MS0 predicts that a two-dimensional crystal of ordered ReS0.5Se1.5 (P-1) (layer count 1) has a surface ionization energy of 5.42 eV.
r2SCAN meta-GGA gives the (110) surface of Bi2TeO6 (Cmce) (ending in half a plane of TeO2 over O, from the bulk band edges) a surface ionization energy of 6.90 eV.
HSE06 hybrid DFT predicts that the HgMg2Te3 (3 3 -1) surface (Cc) (outermost layer HgMg2Te3, subsurface HgMg2Te3, from the bulk band edges) has a surface ionization energy of 5.97 eV.
HSE06 hybrid DFT predicts that the (010) surface of In2V2O7 (Cm) (ending in In over 2 O, from the bulk band edges) has a surface ionization energy of 6.12 eV.
HSE06 hybrid DFT predicts that the Nb2NiO6 (1 1 0) surface (P42/mnm) (outermost layer 2 O, subsurface O, from the bulk band edges) has a surface ionization energy of 8.43 eV.
HSE06 hybrid DFT predicts that the ordered Hf0.5Zr0.5O2 (1 0 3) surface (I41md) (outermost layer 2 O, subsurface HfZr (out of Hf3Zr), 2 O, 2 O and 2 O, from the bulk band edges) has a surface ionization energy of 9.02 eV.
HSE06 hybrid DFT gives the V2TiO7 (1 0 0) surface (Pa-3) (outermost layer O, subsurface V, from the bulk band edges) a surface ionization energy of 9.80 eV.
r2SCAN meta-GGA gives the (120) surface of Cu2MnGeS4 (Pmn21) (ending in CuS over MnS and S, from the bulk band edges) a surface ionization energy of 5.12 eV.
HSE06 hybrid DFT gives the CaBa5Te6 (1 0 -1) surface (C2/m) (outermost layer Te, subsurface Ba5CaTe4, from the bulk band edges) a surface ionization energy of 4.76 eV.
HSE06 hybrid DFT gives the (010) surface of MnPO4 (Pnma) (ending in O over MnPO2, from the bulk band edges) a surface ionization energy of 9.09 eV.
HSE06 hybrid DFT gives the MoK2OCl5 (0 1 1) surface (Pnma) (outermost layer KCl, subsurface Cl and OCl, from the bulk band edges) a surface ionization energy of 6.92 eV.
r2SCAN meta-GGA gives the K2SnCl4·H2O (0 1 1) surface (Pnma) (outermost layer K, subsurface ClH, from the bulk band edges) a surface ionization energy of 5.78 eV.
HSE06 hybrid DFT gives the (010) surface of CuAu2F8 (P21/c) (ending in F over Au, from the bulk band edges) a surface ionization energy of 11.03 eV.
r2SCAN meta-GGA predicts that the wurtz-stannite CdAg2SiS4 (0 1 0) surface has a surface ionization energy of 5.67 eV.
DFT (PBEsol) predicts that the (100) surface of CdHg4STe4 (Imm2) (4.5 Å film) has a surface ionization energy of 5.17 eV.
r2SCAN+SOC predicts that the IrNaK2H6 (1 1 0) surface (Fm-3m) (t_film = 11.3 Å) has a surface ionization energy of 3.92 eV.
r2SCAN meta-GGA gives the Al3BNP3 (0 1 0) surface (Cm) (t_film = 5.2 Å) a surface ionization energy of 5.32 eV.
HSE06 hybrid DFT predicts that the Bi2CaO4 (0 1 0) surface (Fdd2) (t_film = 11.9 Å) has a surface ionization energy of 4.57 eV.
HSE06 hybrid DFT predicts that the MoN2 (0001) surface (P63/mmc) (outermost layer N, subsurface Mo, from the bulk band edges) has a surface ionization energy of 7.01 eV.
r2SCAN+rVV10 predicts that the (100) surface of C10H8ClMnN3O2 (P-1) (ending in 2 H over H, from the bulk band edges) has a surface ionization energy of 4.49 eV.
As measured, GaAs (F-43m) has a surface ionisation energy of 5.25 eV ((001) face, c(4x4) reconstruction, work function plus Fermi level position 0.4 eV). r2SCAN meta-GGA gives the (001) surface of SC16 GaAs (Pa-3) (10.4 Å film) a surface ionization energy of 5.03 eV.
HSE06 hybrid DFT predicts that the HgCs3Br5 (0 0 1) surface (Pnma) (outermost layer Br, subsurface Br and 2 Cs, from the bulk band edges) has a surface ionization energy of 7.19 eV.
HSE06 hybrid DFT gives the TaNiO4 (1 1 0) surface (I41md) (t_film = 4.6 Å) a surface ionization energy of 8.85 eV.
HSE06 hybrid DFT gives the Mg6SiO8 (1 0 0) surface (Fm-3m) (outermost layer Mg2SiO4, subsurface O, from the bulk band edges) a surface ionization energy of 6.98 eV.
r2SCAN meta-GGA gives the Cd2SrO3 (1 0 3) surface (Immm) a surface ionization energy of 4.30 eV.
HSE06 hybrid DFT gives the Fe3Sr2O3Se2 (1 1 0) surface (Pbam) (outermost layer a half layer of Fe, subsurface Se, from the bulk band edges) a surface ionization energy of 5.28 eV.
r2SCAN+rVV10 predicts that the (100) surface of bismuthinite (Bi2S3) (Pnma) (ending in S over Bi, from the bulk band edges) has a surface ionization energy of 5.78 eV.
In the lab, Cu2O (Pn-3m) shows a surface ionisation energy of 5.4 eV. r2SCAN meta-GGA predicts that the Cu2O (1 1 0) surface (Cmcm) (outermost layer Cu, subsurface O, from the bulk band edges) has a surface ionization energy of 5.68 eV.
r2SCAN+rVV10 predicts that the Mo5O14F2 (0 1 0) surface (Cm) has a surface ionization energy of 8.91 eV.
HSE06 hybrid DFT gives the (100) surface of CrO3 (Ama2) (ending in half a plane of CrO2 over O, from the bulk band edges) a surface ionization energy of 9.61 eV.
r2SCAN meta-GGA predicts that the (010) surface of Rb2Zn3S4 (Ibam) (ending in Zn over 2 S, from the bulk band edges) has a surface ionization energy of 5.42 eV.
HSE06 hybrid DFT predicts that the In2CuAgS4 (1 0 2) surface (I-42m) (outermost layer S, subsurface AgCuIn2S2, from the bulk band edges) has a surface ionization energy of 6.01 eV.